Calculations on a chlorine interstitial in lead dioxide (PbO₂) [Pnma, #62] with DFT-r2SCAN yield a binding energy of one added Cl atom of -1.20 eV, a volume that one added Cl atom takes up of 24.4 Å³ and a change of the cell's net moment with one Cl atom added of 0.00 μB.